cubic Cs2AgGaF6 (Fm-3m)
functional: DFT-r2SCAN
V_zz(Cs): 0.00 ×10²¹ V/m²
V_zz(Ag): 0.00 ×10²¹ V/m²
V_zz(Ga): 0.00 ×10²¹ V/m²
V_zz(F): 10.7 ×10²¹ V/m²
(V_xx − V_yy)/V_zz at the F site: 0.00

TbZnSn (P63/mmc), (10-14) surface, ending in Zn over Sn
functional: DFT-r2SCAN
mean in-plane tensile surface stress: 1.2 N/m

monoclinic BaAg2SiTe2S2 (C2)
functional: r2SCAN+rVV10
effective mass of electrons: 0.47 m_e

Ca3Ag2Zn2Sb4 (P-3m1)
functional: r2SCAN+rVV10
interband ε_2 at 3 eV: 24
interband ε_2 at 5 eV: 8.2

double perovskite Ba2CdWO6
functional: DFT-r2SCAN
V_zz(Ba): 0.00 ×10²¹ V/m²
V_zz(Cd): 0.00 ×10²¹ V/m²
V_zz(W): 0.00 ×10²¹ V/m²
V_zz(O): 2.44 ×10²¹ V/m²
(V_xx − V_yy)/V_zz at the O site: 0.00
absolute value of eQV_zz/h at the oxygen nucleus: 1.51 MHz

Y2RhPt3Al4 (P-4m2)
functional: DFT-r2SCAN
bulk modulus B: 140 GPa

hexagonal dinickel silicide (P-62m)
functional: DFT-r2SCAN
free-carrier plasma frequency: 4.1 eV
rms electron speed at E_F: 0.47 ×10⁶ m/s
total DOS at the Fermi level (both spins): 0.30 per eV per atom
electron–phonon mass-enhancement parameter λ: 0.21
electron–phonon transport coupling constant λ_tr: 0.22
energy below which phonons contribute 50% of the transport coupling constant λ_tr: 20 meV
expt.: Ni2Si (Pnma): plasma energy = 2.4 eV (optical)

tetragonal Al5SiS4 (I4/m), at 4 GPa
functional: HSEsol
calculated band-gap energy: 0.00 eV